DFT results

compound	space group	method	remark	result
Li2MnSnO4	Imma	PBE+U	-	unit-cell volume 345.9 Å³; number of formula units Z 4
Sc5P4Se	I4/m	r2SCAN	-	cell volume V 382.8 Å³; number of atoms in the cell 20
TlSmSe2	R-3m	PBE	-	unit cell volume (hexagonal axes, 12 atoms) 368.0 Å³; volume per atom 30.67 Å³
InAl3P4	Pmm2	HISS	-	unit cell volume 171.3 Å³; number of atoms in the cell 8; volume per atom 21.41 Å³
KNaAu2O4	C2/m	r2SCAN	-	unit cell volume 238.1 Å³; number of formula units Z 2
GeBi4Te7	P-3m1	GFN1-xTB (tight binding)	-	cell volume 346.5 Å³; number of atoms in the cell 12
Dy2Pt2In	P4/mbm	PBE	-	volume of the conventional unit cell (10 atoms) 222.5 Å³
Bi2Te2Se	R-3m	HSE06+D3	-	cell volume (hexagonal axes, Z = 3) 458.0 Å³
titanium diselenide	Fd-3m	PBEsol	-	volume of the conventional unit cell 1014 Å³; number of formula units Z 16; volume per atom 21.12 Å³
Ba2CuSi	R3m	PBEsol	-	unit-cell volume (hexagonal axes, Z = 3) 412.1 Å³; volume per atom 34.34 Å³
Ni3Ga2Al	P-3m1	r2SCAN	-	cell volume V (6 atoms) 71.10 Å³
ZnGe2P2Se2	Pm	optB86b-vdW	-	conventional cell volume (7 atoms) 157.7 Å³; volume per atom 22.53 Å³
Cs4LiAg3Te2S2	P2	HSE06+D3	-	unit-cell volume (12 atoms) 349.0 Å³
GeSi3	P3m1	PBE	-	unit cell volume 85.04 Å³; number of formula units Z 1; volume per atom 21.26 Å³
BaCo2O3	P2/m	MACE-MPA-0 (machine-learned potential)	doubtful: it relaxed to a cell whose proportions differ from the given one's by over 8%	volume of the conventional unit cell (6 atoms) 96.58 Å³; volume per atom 16.10 Å³
Mg2Zn2SSe3	P3m1	HSE06	-	cell volume V (8 atoms) 190.9 Å³
Bi3In5S12	Ia-3d	r2SCAN+rVV10	-	unit cell volume 3894 Å³; number of formula units Z 8
SnSiO4	P6_3mc	PBEsol	-	conventional cell volume 269.8 Å³; number of atoms in the cell 12
Ti2Pt3	Cmcm	r2SCAN	-	conventional cell volume 312.5 Å³; number of formula units Z 4
CaLaGa3	Cmcm	r2SCAN	-	volume of the conventional unit cell (Z = 4) 498.4 Å³; volume per atom 24.92 Å³
Ge2ZrSnO6	P4/mmm	MACE-MPA-0 (machine-learned potential)	-	unit cell volume 139.1 Å³; number of atoms in the cell 10; volume per atom 13.91 Å³
Zn4Hf4BiSb3	I4mm	r2SCAN	-	cell volume 512.3 Å³; number of atoms in the cell 24
L12 Pt3Al	-	r2SCAN	-	volume of the unit cell (Z = 1) 58.84 Å³; volume per atom 14.71 Å³
2H-tungsten ditelluride	-	r2SCAN+rVV10	-	volume of the conventional unit cell (Z = 2) 155.0 Å³